DFT results

DD-RSH-CAM gives H in an interstitial position in Zn3Mo2O9 (P21/m, #11) (remark: further charges may be stable) a (0/+) CTL above the VBM of 4.38 eV, a donor ionization energy (0/+) of 2.15 eV, an acceptor ionization energy (−/0) of 6.06 eV and a (−/0) CTL below the CBM of 0.47 eV. r2SCAN with HSE06 band edges gives Si on Ga's site in ZnGaAsS (R3m) a (0/+) CTL above the VBM of 1.90 eV and a donor ionization energy (0/+) of 0.02 eV. HSE06 gives interstitial Si in YSi3N5 (P212121) a (2−/0) CTL above the VBM of 4.14 eV and a (2−/0) CTL below the CBM of 1.00 eV. DD-RSH-CAM predicts that a Bi-on-Ga substitution in wurtzite GaN (P63mc, #186) (remark: further charges may be stable) has a (+/2+) CTL above the VBM of 1.85 eV, a (+/2+) CTL below the CBM of 1.78 eV, a (0/+) CTL above the VBM of 2.58 eV and a donor ionization energy (0/+) of 1.05 eV.